hexagonal Zr6ZnAs2 (P-62m)
functional: r2SCAN
nearest-neighbour bond length d(Zr–Zn): 2.66 Å
nearest-neighbour bond length d(Zr–As): 2.83 Å

orthorhombic TaNb6Zn (Amm2)
functional: r2SCAN
nearest-neighbour Nb–Nb distance: 2.82 Å
nearest-neighbour bond length d(Ta–Nb): 2.82 Å
nearest-neighbour bond length d(Ta–Zn): 2.84 Å

hexagonal Bi2Ge3O9 (P6_3/m)
functional: r2SCAN
nearest-neighbour bond length d(Ge–O): 1.73 Å
nearest-neighbour bond length d(Bi–O): 2.15 Å

monoclinic Cd2Ge2As3P (C2)
functional: r2SCAN+rVV10
nearest-neighbour bond length d(Ge–P): 2.34 Å
nearest-neighbour bond length d(Ge–As): 2.43 Å
nearest-neighbour bond length d(Cd–P): 2.55 Å

monoclinic Na2Sr5Cl12 (C2/m)
functional: r2SCAN+rVV10
nearest-neighbour bond length d(Na–Cl): 2.66 Å
nearest-neighbour bond length d(Sr–Cl): 2.75 Å

InAlP2S8 (P222)
functional: r2SCAN+rVV10
nearest-neighbour bond length d(P–S): 2.06 Å
nearest-neighbour bond length d(Al–S): 2.25 Å
nearest-neighbour bond length d(In–S): 2.46 Å

CrB2 (P63/mmc)
functional: r2SCAN
nearest-neighbour B–B distance: 1.68 Å
nearest-neighbour bond length d(Cr–B): 2.09 Å

cubic YZrFe4 (F-43m)
functional: r2SCAN
nearest-neighbour Fe–Fe distance: 2.56 Å
nearest-neighbour bond length d(Y–Fe): 3.00 Å
nearest-neighbour bond length d(Zr–Fe): 3.00 Å

orthorhombic CsGdCdO3 (Cmcm)
functional: r2SCAN
nearest-neighbour bond length d(Cd–O): 2.09 Å
nearest-neighbour bond length d(Gd–O): 2.36 Å
nearest-neighbour bond length d(Cs–O): 2.95 Å

brannerite-type MnV2O6 (C2/m)
functional: r2SCAN+U
nearest-neighbour bond length d(V–O): 1.67 Å
nearest-neighbour bond length d(Mn–O): 2.08 Å

monoclinic Sc3Mg3In2 (Pm)
functional: r2SCAN
nearest-neighbour bond length d(Sc–In): 2.99 Å
nearest-neighbour bond length d(Mg–In): 3.02 Å
nearest-neighbour Mg–Mg distance: 3.06 Å
nearest-neighbour bond length d(Sc–Mg): 3.07 Å

kesterite AgCuZnSnSe4
functional: r2SCAN+rVV10
nearest-neighbour bond length d(Cu–Se): 2.41 Å
nearest-neighbour bond length d(Zn–Se): 2.44 Å
nearest-neighbour bond length d(Sn–Se): 2.58 Å
nearest-neighbour bond length d(Ag–Se): 2.61 Å

tetragonal U2Pd2In (P4/mbm)
functional: r2SCAN
nearest-neighbour Pd–Pd distance: 2.83 Å
nearest-neighbour bond length d(U–Pd): 2.88 Å
nearest-neighbour bond length d(Pd–In): 3.01 Å

orthorhombic La2AgIn3 (Pmm2)
functional: r2SCAN
nearest-neighbour bond length d(Ag–In): 2.81 Å
nearest-neighbour In–In distance: 2.90 Å
nearest-neighbour bond length d(La–In): 3.39 Å
nearest-neighbour bond length d(La–Ag): 3.42 Å

MoNi6Al (P4/mmm)
functional: r2SCAN
nearest-neighbour bond length d(Ni–Al): 2.51 Å
nearest-neighbour Ni–Ni distance: 2.51 Å
nearest-neighbour bond length d(Mo–Ni): 2.52 Å

tetragonal Ba2PaSbS6 (P4/mmm)
functional: r2SCAN+rVV10
nearest-neighbour bond length d(Pa–S): 2.55 Å
nearest-neighbour bond length d(Sb–S): 2.61 Å
nearest-neighbour bond length d(Ba–S): 3.44 Å